C$_{13}$H$_{20}$O$_4$ (C2, monoclinic) was studied in r2SCAN+rVV10, where its hole effective mass along the a axis equals 4.0 m_0 and its m$_h$* along b equals 5.9 m_0.
Al$_3$Ga$_5$Se$_5$Te$_3$ (P3m1, trigonal) (at p = 0.5 GPa) was studied in DFT (LDA), where its cell volume per atom equals 25 A^3/atom.
CeLi$_2$S$_4$Sn (P2/m, monoclinic) was studied in DFT-r2SCAN, where its mean Bader effective charge Q$_B$ of Li equals 0.91 e, its mean Bader effective charge Q$_B$ of Ce equals 1.89 e, its mean Bader effective charge Q$_B$ of Sn equals 1.26 e and its mean Bader effective charge Q$_B$ of S equals -1.24 e.
BeCdS$_2$ (Pna2$_1$, orthorhombic) was studied in DFT-r2SCAN, where its elastic stiffness constant C$_{11}$ equals 116 GPa, its elastic stiffness constant C$_{12}$ equals 58.2 GPa, its elastic stiffness constant C$_{13}$ equals 41.7 GPa, its elastic stiffness constant C$_{22}$ equals 127 GPa, its elastic stiffness constant C$_{23}$ equals 51.2 GPa and its elastic stiffness constant C$_{33}$ equals 145 GPa.
As$_2$Ga$_5$N$_2$Sb (R3m, rhombohedral) was studied in DFT-PBEsol (remark: without LO-TO splitting), where its ω$_{max}$(Γ) equals 583 cm-1.
BHf$_4$N$_3$ (Pm$\bar{3}$m, cubic) was studied in DFT-r2SCAN, where its number of electrons in occupied 5d states per Hf atom equals 2.5, its DOS-weighted average of E − E$_F$ over occupied Hf 5d states equals -4.28 eV, its number of electrons in occupied 2p states per B atom equals 2.6, its DOS-weighted average of E − E$_F$ over occupied B 2p states equals -2.98 eV, its number of electrons in occupied 2p states per N atom equals 4.1 and its DOS-weighted average of E − E$_F$ over occupied N 2p states equals -5.37 eV.
The (210) surface of O$_4$SbY (P2$_1$/c, monoclinic) was studied in DFT-r2SCAN, where its γ$_{surf}$ equals 1.3 J/m^2.
wolframite-type ZnWO$_4$(110) covered by cubic BaSnO$_3$(110) was studied in r2SCAN+rVV10 with HSE06 band edges, where its valence band offset (BaSnO$_3$ relative to ZnWO$_4$) equals 1.05 eV and its conduction band offset (BaSnO$_3$ relative to ZnWO$_4$) equals -0.716 eV.
Within r2SCAN with spin–orbit coupling, Sr3AlAs3 (Cmce) (remark: The undoped crystal's own electrons and holes change the coefficient by 10 μV/K or more up to 10¹⁸ per cm³ at 900 K, and the second set's often at heavier doping and lower temperature too. Those values hang on the gap, and on giving electrons and holes the same relaxation time. r2SCAN usually makes a gap too narrow. HSE06 gives these bands a gap of 1.52 eV) is found to have an intrinsic conductivity normalised by the relaxation time τ at 600 K of 2.3e-05 ×10¹⁸ per Ω m s and an intrinsic conductivity normalised by the relaxation time τ at 900 K of 0.0026 ×10¹⁸ per Ω m s.
Within r2SCAN+rVV10, AuPtTe$_4$ (C2/m, monoclinic) is found to have a plasma energy ħω_p of 4.73 eV, a v$_F$,rms of 7.83 ×10⁵ m/s, a λ × ρ$_0$ of 18.5 ×10⁻¹⁶ Ω m², a minimum plasma frequency of 3.43 eV, a ħω_p (max) of 5.56 eV and an electrical resistivity times electron mean free path (ρ·λ) for transport along the best axis of 14.1 ×10⁻¹⁶ Ω m².
O$_{i}$ in Mo$_2$O$_9$Zn$_3$ (P2$_1$/m, monoclinic) was studied in r2SCAN with HSE06 band edges, where its photoluminescence linewidth at 300 K for recombination of a valence-band hole with the defect in charge state -2 equals 0.59 eV.
Within DFT-HSE06, B$_2$Re (P6$_3$/mmc, hexagonal) is found to have a lowest q = 0 optical phonon frequency ν$_{opt}$ (minus sign if imaginary) of 34.23 cm-1.
Ca$_3$Cl$_2$O$_5$W (Pnma, orthorhombic) was studied in r2SCAN with spin–orbit coupling, where its spin splitting ΔE$_{VB}$ equals 0.00 meV, its VB spin-splitting coefficient α equals 0.00 eV Å, its spin splitting Δ$_{CB}$ equals 0.00 meV and its coefficient α of the linear-in-k spin splitting in the conduction band equals 0.00 eV Å.
Ge$_3$Se$_4$Sn (Pm, monoclinic) was studied in r2SCAN+rVV10 and r2SCAN, where its Fröhlich polaron coupling constant for holes equals 0.504, its polaronic binding energy of a hole equals 12 meV, its polaronic hole mass equals 0.47 m_0 and its average longitudinal optical (LO) phonon energy equals 23 meV.
Within DFT-HSE06, the Nb$_{Hf}$–La$_{Hf}$ pair in monoclinic HfO$_2$ is found to have a binding energy E$_b$ (E$_F$ at midgap, > 0 is attractive) of 0.38 eV, a binding energy E$_b$ (E$_F$ at the CBM, > 0 is attractive) of -0.11 eV and a binding energy E$_b$ (neutral defects, > 0 is attractive) of 3.40 eV.
CaRh$_3$SiZn (P$\bar{6}$m2, hexagonal) was studied in DFT-r2SCAN, where its unscreened Drude plasma energy equals 4.94 eV, its lowest principal unscreened plasma frequency equals 3.06 eV, its lowest plasmon excitation energy equals 11.73 eV, its plasmonic figure of merit −ε′/ε″ at 633 nm equals 0.60, its solar absorptance α$_s$ (opaque) equals 35 % and its visible light transmission (VLT) through a 10 nm film equals 32 %.
BaGe$_2$In$_2$ (I4/mmm, tetragonal) was studied in DFT-r2SCAN, where its abs. cross section per particle volume (small sphere in water, 400–700 nm) equals 14 μm²/μm³ and its abs. cross section per particle volume (small sphere in water, 700–1350 nm) equals 5.8 μm²/μm³.
Al$_6$CoGe$_2$ (P$\bar{6}$2m, hexagonal) (42% unlike-species pairs, P$\bar{6}$2m ordering) was studied in DFT (LDA) (remark: doubtful: it includes the strain energy of another functional's geometry), where its energy measured from that of the P$\bar{6}$2m ordering with an unlike-pair fraction of 50% equals 158.9 meV/atom.
Within DFT-r2SCAN, the (010) surface of Bi$_3$NbO$_7$ (P$\bar{1}$, triclinic) (Bi-terminated, with Bi and O beneath, from the bulk band edges) is found to have a surface electron affinity (EA) of 1.5 eV.
Within DFT-r2SCAN, HfZrFeRh (F-43m) is found to have a Hf 5d projected DOS at the Fermi level (states/eV per Hf atom) of 0.38, a Zr 4d projected DOS at the Fermi level (states/eV per Zr atom) of 0.48, a Fe 3d projected DOS at the Fermi level (states/eV per Fe atom) of 0.30 and a Rh 4d projected DOS at the Fermi level (states/eV per Rh atom) of 0.23.
YSbO3 (R-3) was studied in DFT-HSE06, where its theoretical minimum direct energy gap equals 4.74 eV.
Within r2SCAN with HSE06 band edges, interstitial F in CaSnF6 (Fm-3m) is found to have an E$_{ZPL}$ (electron capture, initial charge 0) of 5.13 eV, a Franck–Condon shift for electron capture at charge 0 of 2.71 eV, an average phonon energy for electron capture in charge state 0 of 53 meV, a lower-bound estimate of the Huang–Rhys parameter S for electron trapping in charge state 0 of 50.7, a classical ΔE$_b$ for nonradiative electron capture at charge 0 of 0.54 eV and an emission peak energy for radiative electron capture in charge state 0 of 2.42 eV.
Within DFT-r2SCAN, Ge$_4$Ni$_2$SrY (Amm2, orthorhombic) is found to have an abs. cross section per particle volume (small sphere in water, 400–700 nm) of 17 μm²/μm³ and an abs. cross section per particle volume (small sphere in water, 700–1350 nm) of 8.8 μm²/μm³.
B$_4$HfZr (P6/mmm, hexagonal) was studied in DFT-r2SCAN, where its Im ε$_{inter}$ at ħω = 0.5 eV equals 21, its Im ε$_{inter}$ at ħω = 0.75 eV equals 23, its Im ε$_{inter}$ at ħω = 1 eV equals 26, its Im ε$_{inter}$ at ħω = 1.25 eV equals 27, its Im ε$_{inter}$ at ħω = 1.5 eV equals 26 and its Im ε$_{inter}$ at ħω = 2 eV equals 21.
Bi$_2$NiO$_6$Tc (P2$_1$/c, monoclinic) was studied in r2SCAN+U, where its magnitude of C$_Q$(Ni) equals 4.85 MHz, its highest Ni NQR frequency equals 2.48 MHz, its V$_{zz}$(Tc) equals 1.59 ×10²¹ V/m², its quadrupole asymmetry parameter for technetium equals 0.52, its magnitude of C$_Q$(Tc) equals 4.97 MHz and its highest Tc NQR frequency equals 0.809 MHz.
Within DFT-r2SCAN, NiTc$_7$ (P$\bar{6}$m2, hexagonal) is found to have a cell volume per atom of 14 A^3/atom.
Hole-type charge carriers in chalcopyrite CuGaTe$_2$ was studied in HSE06 with spin–orbit coupling, where its Seebeck coefficient α for a doping density of 1e+18/cm³ at 300 K equals 420 μV/K, its Seebeck coefficient α for a doping density of 1e+19/cm³ at 300 K equals 231 μV/K, its Seebeck coefficient α for a doping density of 1e+20/cm³ at 300 K equals 86 μV/K and its Seebeck coefficient α for a doping density of 1e+21/cm³ at 300 K equals 28 μV/K.
Within r2SCAN+rVV10, AgAlFr$_2$I$_6$ (Fm$\bar{3}$m, cubic) is found to have a distance to the convex hull of 68 meV/atom, a D$_{calc}$ of 5.74 g/cm3 and a heat of formation with spin-orbit effects included of -1.026 eV/atom.
Within r2SCAN+rVV10, B-N glass (41 at.% N, balance B, 3.486 g/cc) (remark: a learned potential made the glass; the glass is under strong stress) is found to have a κ$_{min}$ (Cahill-Pohl, 300 K) of 1.9 W m⁻¹ K⁻¹, a glass-limit thermal conductivity from Cahill's formula for T ≫ Θ$_D$ of 5.9 W m⁻¹ K⁻¹, a P-wave velocity V$_P$ of 15.5 km/s and a transverse sound velocity of 9.32 km/s.
chalcopyrite CuAlTe$_2$(110) covered by tetragonal CuInSe$_2$(110) was studied in r2SCAN+rVV10 with HSE06 band edges, where its valence band offset (CuInSe$_2$ relative to CuAlTe$_2$) equals -0.19 eV.
The (010) surface of BaInPd (C2/m, monoclinic) (thickness t = 4.7 Å) was studied in DFT-HSE06 (remark: doubtful: it includes the strain energy of another functional's geometry), where its γ$_{surf}$ equals 0.7 J/m^2.
Within DFT-r2SCAN, CoPY (P6$_3$/mmc, hexagonal) is found to have an E$_f$ of -1.1 eV/atom.